DFT results

When In₄As [P-3m1] is calculated with TM, the cell volume V is 119.7 Å³, the number of formula units Z is 1 and the volume per atom is 23.95 Å³.
When Ca₂AlOsO₆ [P2₁/c] is calculated with DFT (r2SCAN), the cell volume V is 215.8 Å³ and the number of formula units Z is 2.
When SiTe2 [P41212] is calculated with AM05, the cell volume V (Z = 4) is 397.3 Å³.
We ran PET-MAD-S 1.6 (machine-learned potential) on YSAt [P21/m] and found that its cell volume V is 214.5 Å³ and its number of formula units Z is 2.
When NbN [Fm-3m] is calculated with TM, the cell volume V (8 atoms) is 85.37 Å³.
We ran DFT (r2SCAN) on ScTi₂N [Cmmm] and found that its cell volume V (8 atoms) is 121.0 Å³.
We ran DFT (r2SCAN) on Mo₄Pt₅Pd [P4/mmm] and found that its cell volume V is 151.4 Å³ and its number of formula units Z is 1.
We ran r2SCAN+D3(BJ) on SnO [Pmn2₁] and found that its cell volume V (4 atoms) is 75.98 Å³.
When MgSnS₃ [C2/c] is calculated with MACE-MPA-0 (machine-learned potential), the cell volume V (40 atoms) is 935.7 Å³.
We ran r2SCAN+rVV10 on TiMo₃ [Immm] and found that its cell volume V is 124.0 Å³, its number of atoms in the cell is 8 and its volume per atom is 15.50 Å³.
When InMo₂O₄ [P-1] is calculated with DFT (r2SCAN), the cell volume V (14 atoms) is 207.6 Å³ and the volume per atom is 14.83 Å³.
When B1 InN is calculated with DFT-PBE, the cell volume V (8 atoms) is 106.3 Å³ and the volume per atom is 13.29 Å³.
We ran DFT (LDA) on In2PAs [P-4m2] and found that its cell volume V is 104.9 Å³ and its number of formula units Z is 1.
We ran SevenNet-0 (machine-learned potential) on WO₃ [R-3c] and found that its cell volume V (hexagonal axes, Z = 6) is 345.1 Å³ and its volume per atom is 14.38 Å³.
We ran DFT (r2SCAN) on SrSnS2 [P4/mmm] and found that its cell volume V is 104.5 Å³ and its number of atoms in the cell is 4.
We ran DFT (r2SCAN) on Nb2RhSi2 [P4/mbm] and found that its cell volume V is 149.2 Å³ and its number of formula units Z is 2.
When AlOCl [Pmmn] is calculated with r2SCAN+rVV10, the cell volume V is 87.81 Å³, the number of formula units Z is 2 and the volume per atom is 14.63 Å³.
When RuGa₂ [P4/mmm] is calculated with HISS, the cell volume V is 49.25 Å³, the number of formula units Z is 1 and the volume per atom is 16.42 Å³.
When InSbO₃ [R3m] is calculated with MACE-MPA-0 (machine-learned potential), the cell volume V (hexagonal axes, 15 atoms) is 248.4 Å³.
When TbFe₂H₂ [I-4] is calculated with DFT-PBE, the cell volume V is 220.8 Å³, the number of formula units Z is 4 and the volume per atom is 11.04 Å³.
We ran r2SCAN+SOC on La₄Y₄BiSb₃ [I4mm] and found that its cell volume V is 761.5 Å³, its number of formula units Z is 2 and its volume per atom is 31.73 Å³.
When GaV₄S₈ [F-43m] is calculated with revPBE+D3, the cell volume V is 846.6 Å³, the number of formula units Z is 4 and the volume per atom is 16.28 Å³.
When Nb₂Te₅ [C2/m] is calculated with r2SCAN+rVV10, the cell volume V (28 atoms) is 789.3 Å³.
We ran r2SCAN+U+rVV10 on RaFe₂I₈ [P-1] and found that its cell volume V is 489.8 Å³ and its number of atoms in the cell is 11.